First-principles data

r2SCAN+rVV10 predicts that C24H36F3NO2 (#1) has a formation energy relative to the convex hull of 149 meV/atom, an atomization energy per atom of 4.55 eV per atom and a volumetric mass density of 1.32 g/cc.
r2SCAN gives La2PdPtO6 (C2/m) a formation energy relative to the convex hull of 58 meV/atom, an atomization energy per atom of 5.66 eV per atom, a volumetric mass density of 8.27 g/cc and a DFT+SOC formation energy of -2.201 eV per atom.
r2SCAN predicts that TlLu(CO3)2 (#15) has a formation energy relative to the convex hull of 0.0 meV/atom, an atomization energy per atom of 5.93 eV per atom, a volumetric mass density of 5.91 g/cc and a DFT+SOC formation energy of -2.037 eV per atom.
r2SCAN gives Rb2LiAsO4 (Cmc21) a formation energy relative to the convex hull of 0.0 meV/atom, an atomization energy per atom of 4.11 eV per atom and a volumetric mass density of 3.93 g/cc.
r2SCAN+rVV10 gives Cs2CeSc2S6 (C2/m) a formation energy relative to the convex hull of 10 meV/atom, an atomization energy per atom of 5.02 eV per atom and a volumetric mass density of 3.61 g/cc.
r2SCAN+rVV10 predicts that Tl2CdCl4 (#55) has a formation energy relative to the convex hull of 16 meV/atom, an atomization energy per atom of 2.93 eV per atom, a volumetric mass density of 5.61 g/cc and a DFT+SOC formation energy of -1.265 eV per atom.
r2SCAN+rVV10 gives Cs2PuI6 (Fm-3m) a formation energy relative to the convex hull of 7 meV/atom, an atomization energy per atom of 3.02 eV per atom, a volumetric mass density of 5.18 g/cc and a DFT+SOC formation energy of -1.487 eV per atom.
r2SCAN+rVV10 gives CsCeGeSe4 (#4) a formation energy relative to the convex hull of 0.0 meV/atom, an atomization energy per atom of 4.23 eV per atom and a volumetric mass density of 4.96 g/cc.